crystal, symmetry, theory, result
GeC, P3m1, GFN1-xTB (tight binding), unit cell volume 124.2 Å³; number of formula units Z 5
AgAuSn, R3m, DFT-PBE, "unit cell volume (hexagonal axes, 9 atoms) 188.7 Å³"
hcp Ni, -, DFT-PBEsol, conventional cell volume (2 atoms) 20.79 Å³; volume per atom 10.39 Å³
Au5Pt4P, "Cmmm, #65", DFT-r2SCAN, unit cell volume 656.0 Å³; number of formula units Z 4; volume per atom 16.40 Å³
Ga3Al3Cu2Fe4, "I4/mmm, #139", DFT-PBEsol, conventional cell volume 290.5 Å³; number of formula units Z 2
ZnBa2B6O12, "P-1, #2", DFT-r2SCAN, volume of the unit cell (Z = 2) 518.7 Å³
Li2TeSeO6F2, "Cm, #8", vdW-DF3-opt2, cell volume 338.8 Å³; number of atoms in the cell 24
Ga2TeSe, "Pm, #6", rVV10, volume of the unit cell 229.4 Å³; number of formula units Z 2; volume per atom 28.68 Å³
perovskite AlTi3C, -, PET-MAD-S 1.6 (machine-learned potential), conventional cell volume (5 atoms) 72.37 Å³; volume per atom 14.47 Å³
BaFeO3, Pm-3m, WC, conventional cell volume 59.70 Å³; number of formula units Z 1; volume per atom 11.94 Å³
ScAlO3, I4/mcm, PET-OMat-S (machine-learned potential), unit cell volume 192.5 Å³; number of formula units Z 4
Pd2MgCaGe2, "P-3m1, #164", DFT-PBEsol, cell volume V 110.7 Å³; number of formula units Z 1; volume per atom 18.45 Å³
TiRhPtPd, P-1, HISS+SOC, cell volume V 57.01 Å³; number of formula units Z 1
TaBa3S6, "C2/m, #12", DFT-PBEsol, volume of the unit cell (Z = 2) 546.3 Å³; volume per atom 27.32 Å³
La14Na2Ge7Te8, "R-3m, #166", DFT-r2SCAN, "unit cell volume (hexagonal axes, Z = 3) 3057 Å³"
NaLaS4, C2, DFT-r2SCAN, conventional cell volume (Z = 2) 288.1 Å³
CdMgS2, P3m1, DFT (LDA), cell volume V 91.19 Å³; number of formula units Z 1; volume per atom 22.80 Å³
CoB, "P63/mmc, #194", DFT (LDA), volume of the conventional unit cell 31.13 Å³; number of formula units Z 2
Ti3W2N6, I-4m2, DFT-r2SCAN, volume of the conventional unit cell 218.0 Å³; number of formula units Z 2
In2Sn2Ag3Cu3, "Pm, #6", DFT-PBEsol, unit cell volume 182.6 Å³; number of atoms in the cell 10; volume per atom 18.26 Å³
LaPt3Ga4, P4/mmm, DFT-PBEsol, cell volume V 148.9 Å³; number of atoms in the cell 8
ScIn2N3, Imm2, vdW-DF-C09, cell volume (Z = 2) 183.4 Å³
AgLiGeO3, "P212121, #19", optPBE-vdW, unit cell volume (24 atoms) 310.5 Å³; volume per atom 12.94 Å³
Sc2Co2Ba4O11, "Cm, #8", r2SCAN+U, unit cell volume 575.3 Å³; number of atoms in the cell 38
Al3CuLu2, "R-3m, #166", DFT-r2SCAN, cell volume V (hexagonal axes) 327.1 Å³; number of atoms in the cell 18; volume per atom 18.17 Å³
3R-TaS2, -, PBE+D3(BJ), conventional cell volume (hexagonal axes) 168.5 Å³; number of atoms in the cell 9
Ag3Pd2Mg, "P6/mmm, #191", r2SCAN+SOC, unit cell volume 111.4 Å³; number of atoms in the cell 6; volume per atom 18.57 Å³
Al2Co4O9, "P-3c1, #165", r2SCAN+U, unit-cell volume 255.3 Å³; number of atoms in the cell 30
Al5In2P6As, "R3m, #160", DFT-PBEsol, unit cell volume (hexagonal axes) 929.9 Å³; number of atoms in the cell 42
RbTlTiO3, Pnma, r2SCAN+rVV10, volume of the conventional unit cell (24 atoms) 467.3 Å³
HfAuNaTe3, "P21/m, #11", DFT-r2SCAN, unit cell volume (12 atoms) 337.2 Å³
CdGeN2, "P3m1, #156", PET-MAD-S 1.6 (machine-learned potential), conventional cell volume (4 atoms) 54.22 Å³; volume per atom 13.55 Å³